CuMg₂(AsO₄)₂ (space group P1̄, triclinic), at a temperature of 600 K
functional: r2SCAN
intragranular κ_lat along the a axis (grain size 100 nm): 5.2 W/mK
lattice thermal conductivity along the b axis within a single 100 nm grain: 4.1 W/mK
lattice thermal conductivity along the c axis within a single 100 nm grain: 3.7 W/mK

C₈H₁₄O₆ (space group P2₁, monoclinic)
functional: r2SCAN+rVV10
electron effective mass: 31.00 m0

Tl₂Mn₃S₆ (space group C2/m, monoclinic)
functional: r2SCAN
nearest-neighbour Mn–S distance: 2.41 Å
nearest-neighbour Tl–S distance: 3.14 Å

La3Ir2Pd2Ge4 (space group Immm)
functional: r2SCAN
nearest-neighbour Ir–Ge distance: 2.47 Å
nearest-neighbour Pd–Ge distance: 2.51 Å
nearest-neighbour La–Ge distance: 3.25 Å
nearest-neighbour La–Pd distance: 3.25 Å

HfCo₂Ni₂Al₃ (space group P4̄m2, tetragonal)
functional: MACE-MPA-0 (machine-learned potential)
lowest optical phonon frequency at Γ (imaginary shown as negative): 121.7 cm^-1

Ta₂VRu (space group P4/mmm, tetragonal)
functional: r2SCAN
density of states within about 0.4 eV of the Fermi energy: 0.558 states/eV per atom

half-Heusler YPdBi, V_{Bi} center, defect formation energy minimized over growth conditions
functional: r2SCAN with HSE06 band edges
E_f(q = +2, EF = E_VBM): 3.55 eV
E_f(q = +1, EF = E_VBM): 2.88 eV
E_f(q = 0, EF = E_VBM): 2.96 eV

Ba₂InO₃F (space group P4/nmm, tetragonal), O_{F} center
functional: r2SCAN with HSE06 band edges
remark: further charges may be stable
transition level ε(1-/0) measured from the VBM: 0.70 eV
transition level ε(1-/0) measured down from the CBM: 2.92 eV

Bi₃O₄I (space group P4/mmm, tetragonal)
functional: r2SCAN+D4
static dielectric constant ε0: 39.5

Ca₂YRuO₆ (space group P2₁/c, monoclinic)
functional: HSE06
theoretical band gap: 2.46 eV

InF (space group Pnma, orthorhombic)
functional: r2SCAN+rVV10
5s orbital population per In atom (occupied states): 1.3
centre of gravity of the occupied In 5s states with respect to the Fermi energy: -4.71 eV
5p orbital population per In atom (occupied states): 1.0
centre of gravity of the occupied In 5p states with respect to the Fermi energy: -4.78 eV
2p orbital population per F atom (occupied states): 5.5
centre of gravity of the occupied F 2p states with respect to the Fermi energy: -6.71 eV

Zr3PtCu2Al3 (space group P-62m)
functional: r2SCAN
imaginary dielectric function ε2 (interband only) at 0.5 eV: 38
imaginary dielectric function ε2 (interband only) at 0.75 eV: 41
imaginary dielectric function ε2 (interband only) at 1 eV: 34
imaginary dielectric function ε2 (interband only) at 1.25 eV: 34
imaginary dielectric function ε2 (interband only) at 1.5 eV: 25
imaginary dielectric function ε2 (interband only) at 2 eV: 21

ZrAs₂O₆F₂ (space group P3̄m1, trigonal), constrained to the ZrP₂O₆F₂ lattice
functional: rVV10
lowest optical phonon frequency at Γ (imaginary shown as negative): -103.4 cm^-1

K₂SrInAs₂ (space group Pmc2₁, orthorhombic)
functional: r2SCAN+rVV10
unscreened plasma energy of the conduction electrons: 1.65 eV
smallest principal value of unscreened ħω_p: 0.48 eV
energy of the lowest plasmon mode: 0.86 eV
interband threshold energy Eib: 1.07 eV
energy width of the transparent range above the plasmon: 0.21 eV
solar absorptance of an opaque sample: 70 %

Rb₄Mg₃H₁₀ (space group Cmce, orthorhombic), Er_{Mg} center, 8f site at (0, 0.12, 0.84)
functional: r2SCAN with HSE06 band edges
zero-phonon line energy E_ZPL for capture of a hole by the defect with charge 0: 2.99 eV
reorganisation energy λ for hole capture by a centre of charge 0: 0.78 eV
avg. phonon energy (h⁺ capture at q = 0): 95 meV
crossing-point barrier for nonradiative multiphonon hole capture by the center in charge state 0: 1.58 eV
photoluminescence peak energy for radiative recombination of a valence-band hole with the defect in charge state 0: 2.22 eV
emission FWHM at 300 K for hole capture in charge state 0: 0.66 eV

Mg₂Ag₅Zn (space group Pbam, orthorhombic)
functional: r2SCAN
L* value: 87
redness (a*): 4
CIELAB b* (+ yellow, − blue): -1
CIELAB chroma: 4